Calculated properties

Pb2Bi2O7 [Cm]; r2SCAN with spin–orbit coupling; valence spin splitting: 5 meV; valence spin splitting coefficient α: 0.10 eV Å; conduction spin splitting: 11 meV; conduction spin splitting coefficient α: 0.29 eV Å
trigonal Sn<sub>3</sub>Ge<sub>2</sub>Si<sub>3</sub> [P3m1, no. 156]; GFN1-xTB (tight binding) (remark: without LO-TO splitting); highest zone-center phonon frequency: 365 cm-1
monoclinic InSb<sub>2</sub>S<sub>4</sub>Cl [C2/m, no. 12], substitutional Sn on the Sb site, 4i position, fractional coordinates 0.45, 0, 0.22; r2SCAN+rVV10 with HSE06 band edges (remark: further charges may be stable); transition level above valence band (+1/-1): 0.69 eV; transition level below conduction band (+1/-1): 1.51 eV
SrAl2O4 [P21/c]; r2SCAN; free path beyond which half of the heat is carried at 300 K by the Boltzmann equation in r2SCAN: 21.5 nm; share of the heat-carrying phonons' scattering that is by four-phonon collisions at 300 K by the Boltzmann equation in r2SCAN: 10.2 %
monoclinic CH<sub>4</sub>NaO<sub>7</sub>P<sub>2</sub>Sm [P2<sub>1</sub>/c, no. 14]; r2SCAN+rVV10; field gradient Vzz (Na): 0.87 ×10²¹ V/m²; field gradient's asymmetry (Na): 0.85; quadrupole coupling size (Na): 2.19 MHz; highest NQR line (Na): 1.22 MHz; field gradient Vzz (C): 0.19 ×10²¹ V/m²; field gradient's asymmetry (C): 0.49
tetragonal CaPd<sub>4</sub>P<sub>2</sub> [P4<sub>2</sub>/mnm, no. 136]; r2SCAN; electrons per atom (filled shells, Pd 4d): 9.3; band centre from the Fermi level (filled shells, Pd 4d): -3.51 eV; electrons per atom (filled shells, P 3p): 3.8; band centre from the Fermi level (filled shells, P 3p): -4.51 eV
monoclinic SrMo<sub>2</sub>O<sub>5</sub> [Cm, no. 8]; r2SCAN; density: 6.23 g/cm³; energy above competing phases: 106 meV/atom; cohesive energy: 5.81 eV/atom; states at Fermi level: 0.18 per eV per atom
rhombohedral Bi<sub>4</sub>Te<sub>3</sub>S<sub>3</sub> [R3m, no. 160], hole carriers; HSE06 with spin–orbit coupling; Seebeck coefficient at 900 K (doping 1e+20 per cm³): 117 μV/K; Seebeck coefficient at 900 K (doping 1e+21 per cm³): 116 μV/K
trigonal TaMoN<sub>2</sub> [P-3m1, no. 164]; MACE-MPA-0 (machine-learned potential); shear modulus (Hill average): 174.1 GPa; Young's modulus (Hill average): 454.4 GPa; elastic constant C11: 623.0 GPa; elastic constant C12: 282.0 GPa; elastic constant C13: 240.7 GPa; elastic constant C33: 719.0 GPa
orthorhombic Cs<sub>2</sub>ScGaTe<sub>4</sub> [Fddd, no. 70]; r2SCAN+rVV10; quadrupole coupling size (Sc): 2.44 MHz; highest NQR line (Sc): 0.491 MHz; field gradient Vzz (Ga): -1.51 ×10²¹ V/m²; field gradient's asymmetry (Ga): 0.00; quadrupole coupling size (Ga): 6.25 MHz; highest NQR line (Ga): 3.13 MHz
trigonal BaSrAu<sub>2</sub>Sb<sub>2</sub> [P-3m1, no. 164], 121Sb Mössbauer spectrum; r2SCAN+rVV10; isomer shift against InSb (Sb): 1.20 mm/s; quadrupole coupling (Sb): 10.10 mm/s; field gradient Vzz (Sb): -23.0 ×10²¹ V/m²; field gradient's asymmetry (Sb): 0.00
K2CuAl3F12 [R-3m]; r2SCAN; mean Bader charge (K): 0.93 e; mean Bader charge (Cu): 0.83 e; mean Bader charge (Al): 2.64 e; mean Bader charge (F): -0.89 e
rhombohedral Ti<sub>2</sub>V<sub>3</sub>Fe [R-3m, no. 166]; r2SCAN; shear modulus: 62.5 GPa; Young's modulus: 167 GPa; Poisson ratio: 0.34; density: 6.00 g/cm³; hydrostatic bulk modulus: 170 GPa
monoclinic ZrO<sub>2</sub> [P2<sub>1</sub>/c, no. 14], Cl–Sc complex (Cl<sub>O</sub>–Sc<sub>Zr</sub>); HSE06 (remark: the host may rearrange around Cl_O–Sc_Zr(+4); shallow levels aren't counted); highest stable charge: 4 e
monoclinic Sr<sub>2</sub>In<sub>2</sub>Ga [C2/m, no. 12]; r2SCAN; unscreened plasma energy of free electrons: 2.75 eV; least unscreened plasma energy over polarisations: 1.79 eV; lowest plasmon: 10.79 eV; sunlight absorbed by an opaque piece: 45 %; daylight through a 10 nm film: 20 %; width of hyperbolic range: 0.05 eV
YSc4Pt5 [P4/mmm]; r2SCAN; field gradient Vzz (Y): -5.35 ×10²¹ V/m²; field gradient's asymmetry (Y): 0.00
Tm2H2BrCl3 [P3m1]; r2SCAN+rVV10; formation energy: -2.02 eV/atom
orthorhombic Ag<sub>3</sub>BiSe<sub>4</sub> [Amm2, no. 38]; WC (remark: doubtful: it includes the strain energy of another functional's geometry); energy relative to the I-42m order: -20.18 meV/atom
Pd6Ag5Sb [Immm], 121Sb Mössbauer spectrum; r2SCAN; isomer shift against InSb (Sb): 1.57 mm/s; quadrupole coupling (Sb): 2.81 mm/s; field gradient Vzz (Sb): -6.42 ×10²¹ V/m²; field gradient's asymmetry (Sb): 0.60
Y5UN6 [C2/m]; r2SCAN; formation energy: -1.91 eV/atom
MnCr2Se4 [C2/m]; HSE06; calculated least direct gap: 1.58 eV; calculated band gap with spin-orbit coupling: 1.22 eV
SrCu2GeSe4 [I-42m]; r2SCAN; formation energy: -0.77 eV/atom
triclinic NaBaAs<sub>3</sub>O<sub>9</sub>·3H<sub>2</sub>O [P-1, no. 2]; r2SCAN0; volume: 12.9 Å³/atom
triclinic IrSi<sub>3</sub>As<sub>2</sub> [P1, no. 1], T/K = 600; r2SCAN; lattice thermal conductivity (a): 8.1 W/(m K); lattice thermal conductivity (b): 9.3 W/(m K); lattice thermal conductivity (c): 7.0 W/(m K)
tetragonal BaCo<sub>2</sub>B<sub>2</sub> [I4/mmm, no. 139]; r2SCAN; interband ε2 (0.5 eV): 24; interband ε2 (0.75 eV): 18; interband ε2 (1 eV): 16; interband ε2 (1.25 eV): 14; interband ε2 (1.5 eV): 11; interband ε2 (2 eV): 11
tetragonal HfZr<sub>2</sub>Au [P4/mmm, no. 123]; PET-OMat-S (machine-learned potential); lowest optical phonon at the zone centre (negative if imaginary): 72.14 cm⁻¹
hexagonal LiCu<sub>6</sub>Ge [P-6m2, no. 187]; PBEsol; formation energy: -0.04 eV/atom
tetragonal OsGeSi [P4mm, no. 99]; PBEsol; formation energy: -0.12 eV/atom
Ta5Si3 on AlSb(110); r2SCAN; interface energy: 1.42 J/m²
TiCu4 [I4/m]; AM05; density of states within about 0.2 eV of the Fermi level: 0.517 states/eV per atom
TiN(001) on a HfO<sub>2</sub>(210) (polar orthorhombic hafnia type) substrate; r2SCAN+rVV10 with HSE06 band edges; electron barrier: 1.77 eV; vs experimental value: TiN on HfO2: Schottky barrier for electrons 2.55 eV (film, thick HfO2 on thin SiO2, zero-field extrapolation, internal photoemission)
hexagonal ScCuIn [P6<sub>3</sub>/mmc, no. 194]; HSE06; formation energy: -0.40 eV/atom